First-principles data

When calcium molybdenum oxide (Ca$_3$MoO$_6$) (No. 14) is calculated with r2SCANh, the energy of formation is -2.92 eV per atom.
When tin germanide (Sn$_3$Ge$_2$) (No. 44) is calculated with DFT (PBEsol), the energy of formation is 0.05 eV per atom.
We ran PET-MAD-S 1.6 (machine-learned potential) on Sr$_6$AsP$_3$ (No. 8) (remark: doubtful: it relaxed to a cell whose proportions differ from the given one's by over 8%) and found that its energy of formation is -1.29 eV per atom.
When BeHf$_3$B$_4$C (No. 187) is calculated with DFT (r2SCAN), the bulk modulus is 247 GPa.
When HfAuZn$_2$ intermetallic (No. 216) is calculated with DFT (r2SCAN), the density of states within about 0.2 eV of the Fermi level is 0.310 states/eV per atom, the mean Fermi velocity is 7.541 10⁵ m/s, the Drude plasma energy (mean over directions) is 5.574 eV and the resistivity times mean free path, ρλ (mean over directions) is 13.15 10⁻¹⁶ Ω m².
When Y$_2$C (0001) on CoPt (001) is calculated with r2SCAN+rVV10, the work of separation is 4.10 J/m², the shortest distance across is 2.70 Å and the contact potential is -1.32 eV.
When lithium copper telluride (LiCuTe) (No. 129) is calculated with r2SCAN shifted to the HSE06 gap, the refractive index at long wavelengths is 2.91, the electronic permittivity is 8.45, the refractive index at 589 nm is 3.29, the birefringence at long wavelengths is 0.012, the birefringence at 589 nm is 0.044 and the onset of direct absorption at 1 per μm is 2.36 eV.
We ran r2SCAN+rVV10 on sodium indium uranium telluride (Na$_2$InUTe$_4$) (No. 10) and found that its nearest neighbours (In–Te) is 3.03 Å, its nearest neighbours (U–Te) is 3.10 Å and its nearest neighbours (Na–Te) is 3.18 Å.
We ran DFT (r2SCAN) on sodium copper palladium fluoride (NaCuPdF$_6$) (No. 102) and found that its spin polarisation at Fermi level is -100 %.
When Mg2IrZn3 (R-3m) is calculated with DFT (r2SCAN), the unscreened plasma energy of free electrons is 4.48 eV, the least unscreened plasma energy over polarisations is 4.37 eV, the lowest plasmon is 14.85 eV, the sunlight absorbed by an opaque piece is 44 %, the daylight through a 10 nm film is 24 % and the width of hyperbolic range is 0.00 eV.
We ran DFT (r2SCAN) on vanadium manganese boride (VMnB$_4$) (No. 119) and found that its mean Bader basin volume (V) is 8.0 Å³, its mean Bader basin volume (Mn) is 8.3 Å³ and its mean Bader basin volume (B) is 7.7 Å³.
We ran DFT (r2SCAN) on Ta$_2$GaAl intermetallic (No. 63) and found that its theoretical band gap is 0.00 eV.
When an Al monovacancy in Al$_2$AsP (No. 115) (under the most favorable growth conditions for the defect) is calculated with r2SCAN with HSE06 band edges (remark: further charges may be stable), the formation energy with Fermi level at valence band top (charge -3) is 7.63 eV.
We ran DFT (r2SCAN) on the (001) facet of Ni$_{16}$Nb$_6$Ge$_3$As$_4$ (No. 139) (non-spin-polarized) and found that its work function is 4.97 eV.
We ran hybrid DFT (HSE06) on palladium bismuth selenide (Pd$_3$Bi$_2$Se) (No. 15) and found that its theoretical band gap with spin-orbit coupling is 0.00 eV.
When Al11S16 (P-4m2) is calculated with DFT (r2SCAN), the colour CIELAB (L*) is 46, the colour CIELAB (a*) is -1, the colour CIELAB (b*) is -6 and the colour CIELAB (C*) is 6.